First-principles data

Compound	Space group	Case	Theory	Result
Cs2SF4Cl2	I4/m	-	DFT (r2SCAN)	hole eff. mass (directional harmonic avg.) 3.702 m_e
HgAl2Te4	I-4	at 600 K	r2SCAN+rVV10	50% quantile of the κ_L-weighted phonon frequency distribution for a 100 nm grain size 27 cm⁻¹; 90% quantile of the κ_L-weighted phonon frequency distribution for a 100 nm grain size 83 cm⁻¹
tetragonal BaMoO4(001) on tetragonal AgIn5Se8(001)	-	-	r2SCAN+rVV10	work per unit area to separate the interface into two free surfaces 0.43 J/m²; shortest interatomic distance across the interface 2.49 Å; interfacial dipole shift -0.12 eV
CoPd2	Immm, No. 71	-	DFT (r2SCAN)	magnetic moment at the Co site 2.28 Bohr magnetons; magnetic moment at the Pd site 0.30 Bohr magnetons
SrAl2Ge2	P-3m1	-	DFT (r2SCAN)	mean linear CTE at 300 K 11.8 ppm/K; mean coefficient of linear thermal expansion from 300 to 1000 K 12.5 ppm/K; coefficient of thermal expansion at 300 K in the full quasiharmonic approximation 12.4 ppm/K; mean Gruneisen coefficient γ(300 K) 1.28; rate of pressure rise with temperature at constant volume at 300 K 2.1 MPa/K; zero-point lattice expansion ΔV/V 0.52 % of volume
RhZn6GaSb8	P1, No. 1	-	r2SCAN+rVV10	shear modulus 25 GPa; Young's modulus 67 GPa
ordered Hf0.5Zr0.5Cu	P4/mmm, No. 123	-	DFT (r2SCAN)	plasma energy 4.16 eV; RMS Fermi velocity 4.29 ×10⁵ m/s; ρ·λ 13.5 ×10⁻¹⁶ Ω m²; lowest plasma frequency ω_p 3.28 eV; maximum plasma energy ħω_p 4.54 eV; resistivity–mean free path product along the best axis 11.5 ×10⁻¹⁶ Ω m²
trigonal SiTe2(0001) on hexagonal Mg(0001)	-	-	r2SCAN+rVV10	work per unit area to separate the interface into two free surfaces 1.05 J/m²; shortest interatomic distance across the interface 2.71 Å; Φ(SiTe2) − Φ(Mg) 1.16 eV
NbRhZn	P-62m, No. 189	-	DFT (r2SCAN)	magnitude of the Zn quadrupole coupling constant 9.64 MHz; highest nuclear quadrupole resonance frequency of zinc 2.84 MHz
Sr2AuZn7	P-4m2, No. 115	-	DFT (r2SCAN)	Au 5d PDOS per atom integrated over occupied states 9.8; Au 5d-band center vs. E_F (occupied states) -4.83 eV; Zn 3d PDOS per atom integrated over occupied states 10; Zn 3d-band center vs. E_F (occupied states) -7.41 eV
Sc6CoNi2	Immm, No. 71	-	DFT (r2SCAN)	shear modulus 31 GPa; Young's modulus 81 GPa
NbPd2Cu	I4/mmm, No. 139	-	DFT (r2SCAN)	resistivity–mean free path product along the worst axis 22.0 ×10⁻¹⁶ Ω m²; current spin polarisation P 13 %